Calculated properties

Compound  Symmetry  Case  Method  Result  experiment
As6CaCo3FeNaTi2W2  Pm, monoclinic  temperature: 300  r²SCAN  lattice contribution to the c-axis thermal conductivity at 300 K from Boltzmann transport theory at the r2SCAN level 2.47 W/(m·K)  -
GaSi4C4N  R3m  temperature: 300  r²SCAN  lattice contribution to the c-axis thermal conductivity at 300 K from Boltzmann transport theory at the r2SCAN level 76.09 W/(m·K)  -
Al2Be3O18Si6  P6/mcc, hexagonal  temperature: 300  r²SCAN  lattice contribution to the c-axis thermal conductivity at 300 K from Boltzmann transport theory at the r2SCAN level 20.05 W/(m·K); κ_lat/α_linear (r2SCAN, 300 K) 16.47 MW/m  thermal conductivity 5.5 W/(m K) (beryl, single crystal, along c, 311 K, natural aquamarine)
Be2MgS3  Cc, monoclinic  temperature: 300  r²SCAN+rVV10  lattice contribution to the c-axis thermal conductivity at 300 K from Boltzmann transport theory at the r2SCAN level 23.75 W/(m·K)  -
AlGe3Ir3  P41212, tetragonal  temperature: 300  r²SCAN  lattice contribution to the c-axis thermal conductivity at 300 K from Boltzmann transport theory at the r2SCAN level 2.45 W/(m·K)  -